First-principles data

crystal	symmetry	functional	remark	result
C<sub>2</sub>FHf<sub>3</sub>	P-3m1, no. 164	DFT-PBEsol	-	unit cell volume (Z = 1) 78.28 Å³
AuO<sub>2</sub>RbSe	C2/c, no. 15	MACE-MPA-0 (machine-learned potential)	doubtful: it relaxed to a cell whose proportions differ from the given one's by over 8%	volume of the unit cell (Z = 4) 525.6 Å³
AlCs<sub>2</sub>F<sub>4</sub>H	P4/mmm, no. 123	DFT (LDA)	-	unit cell volume 147.0 Å³; number of formula units Z 1
TaFe2	Fd-3m	DFT-PBEsol	-	cell volume V 301.0 Å³; number of atoms in the cell 24
I<sub>2</sub>LaLi	P-6m2, no. 187	DFT-r2SCAN	-	volume of the unit cell 240.8 Å³; number of atoms in the cell 8
Cs7RbTe2S10	P1	r2SCAN+rVV10	-	volume of the unit cell 680.2 Å³; number of atoms in the cell 20; volume per atom 34.01 Å³
Co3PdSi4	R3	GFN1-xTB (tight binding)	-	volume of the unit cell (hexagonal axes, 24 atoms) 294.8 Å³
Al<sub>3</sub>GaN<sub>4</sub>	Cm, no. 8	PET-OMat-S (machine-learned potential)	-	unit cell volume 174.5 Å³; number of atoms in the cell 16